Calculated properties

Compound	Symmetry	Case	Functional	Result
Sr0.3Ba2.7V2O8	R-3m, no. 166	random substitutional alloy	DFT (r2SCAN)	average Sr–O bond length 2.77 Å; average Ba–O bond length 2.85 Å
Sc2S1.9Se1.1	Fddd, no. 70	random substitutional alloy	DFT (r2SCAN)	average Sc–S bond length 2.59 Å; average Sc–Se bond length 2.69 Å
YV0.25Fe0.75O3	Pnma, no. 62	random substitutional alloy	r2SCAN+U	average V–O bond length 2.01 Å; average Fe–O bond length 2.02 Å
Ta1.5Ru0.5O5	C2/c, no. 15	random substitutional alloy	DFT (r2SCAN)	average Ta–O bond length 2.00 Å; average Ru–O bond length 1.95 Å